Calculated properties

Crystal  Space group  Theory  Remark  Total magnetic moment [μB/formula unit]
CsCl-type MnNi  -  r²SCAN+rVV10  -  0.00
K2Nb3Cl9  #12  HSE  -  0.00
Cu4MgO5  #15  r²SCANh  -  0.00
YBiSe3  #33  r²SCAN+rVV10  -  0.00
NbRhSi  Pnma  r²SCAN  -  0.00
VS2  Pa-3  TM  another spin order may be lower  3.0
AgAlTeSe  #24  r²SCAN+rVV10  -  0.00
VMoTe2Cl2  #156  r²SCAN+rVV10  -  0.00